r²SCAN run on Y3RhPd2In2Sn (Amm2) finished: interband part of Im ε(ω) at a photon energy of 3 eV = 13, interband part of Im ε(ω) at a photon energy of 5 eV = 7.2
r²SCAN run on Sc3Cu2Zn (P-3m1) finished: interband part of Im ε(ω) at a photon energy of 0.5 eV = 55, interband part of Im ε(ω) at a photon energy of 0.75 eV = 19, interband part of Im ε(ω) at a photon energy of 1 eV = 9.6, interband part of Im ε(ω) at a photon energy of 1.25 eV = 11, interband part of Im ε(ω) at a photon energy of 1.5 eV = 9.5, interband part of Im ε(ω) at a photon energy of 2 eV = 9.0